First-principles data

When AlPt<sub>2</sub>Li in #225 is calculated with DFT-r2SCAN, the net moment is 0.00 μB/atom.
We ran DFT-r2SCAN on Ba5Nb8O18 in P4/mmm and found that its energy above competing phases is 14 meV/atom, its cohesive energy is 6.59 eV/atom and its states at Fermi level is 0.27 per eV per atom.
We ran DFT-PBEsol on SnPb<sub>2</sub>S<sub>2</sub>Se in #139 (+1.5% biaxial strain in the (001) plane) and found that its volume is 26.5 Å³/atom.
When Mo2RhPt in P4mm is calculated with DFT-r2SCAN, the bulk modulus is 272 GPa.
When barium titanate (BaTiO<sub>3</sub>) in #20 is calculated with DFT-r2SCAN, the energy above competing phases is 30 meV/atom.
When CsCl-type TiRu is calculated with DFT-PBEsol, the electron-phonon coupling constant λ is 0.140 and the electrons' mean free path at 300 K is 34.08 nm.
We ran DFT-r2SCAN on Zn4PTe2I in I-4 and found that its volume is 27.0 Å³/atom.
We ran DFT-r2SCAN on Al<sub>4</sub>Pt<sub>15</sub>Np in #123 and found that its density is 17.70 g/cm³, its energy above competing phases is 33 meV/atom and its cohesive energy is 5.93 eV/atom.